First-principles data

Q: What does DFT (r2SCAN) give for Na₂Ag₂US₄ (C2/m)?
A: The effective density of valence states at 300 K is 1.2e+20 per cm³, the distance to the next valence band of its spin is 0.38 eV and the distance to the valence top of the other spin is 1.02 eV.